DFT results

- SrCo2F6 in P-31m: r2SCAN+U vibrational contribution to the entropy at 50 K 21.6 J/(mol K), vibrational contribution to the entropy at 100 K 70.2 J/(mol K), vibrational contribution to the entropy at 200 K 165.6 J/(mol K), vibrational contribution to the entropy at 298 K 239.4 J/(mol K), vibrational contribution to the entropy at 600 K 384.3 J/(mol K), vibrational contribution to the entropy at 1000 K 496.8 J/(mol K)